At the derived from AMSET without the carriers' screening of phonons (r2SCAN's bands fitted to HSE06's, with spin-orbit coupling), and from the phonons' Boltzmann equation (r2SCAN+rVV10) level, Au₄SiSe₄ (I4̄2m) (temperature: 300) shows a maximum p-type thermoelectric figure of merit at 900 K (κL scaled from 300 K) of 2.65.